DFT results

BeBr2 [Ibam]; r2SCAN and r2SCAN+rVV10; highest LO frequency of the IR-active modes 561 cm-1
Y2MoO5 [Pnma]; r2SCAN+U and HSE06; highest LO frequency of the IR-active modes 686 cm-1
Cu4ZnFeGe2S8 [Amm2]; r2SCAN and HSE06; highest LO frequency of the IR-active modes 383 cm-1
PdO2 [Pnnm]; r²SCAN; highest LO frequency of the IR-active modes 694 cm-1
NiCr2GeO6 [R3]; r2SCAN+U and HSE06; highest LO frequency of the IR-active modes 733 cm-1
BaCu2(AsO4)2 [P2_1/c]; r2SCAN and HSE06; highest LO frequency of the IR-active modes 880 cm-1
NaBaP [P-62m]; r2SCAN and r2SCAN+rVV10; highest LO frequency of the IR-active modes 262 cm-1
Y2Zr2O5Se2 [I4/mmm]; r²SCAN; highest LO frequency of the IR-active modes 940 cm-1
Rb3Co(NO3)Cl4 [Pnma]; r2SCAN+U and HSE06; highest LO frequency of the IR-active modes 1429 cm-1
CsPrS2 [P6_3/mmc]; r2SCAN and r2SCAN+rVV10; highest LO frequency of the IR-active modes 281 cm-1
Pb5Zr4TiO15 [Cm]; r²SCAN; highest LO frequency of the IR-active modes 741 cm-1
ZnNiF4 [Cmmm]; r2SCAN+U and HSE06; highest LO frequency of the IR-active modes 535 cm-1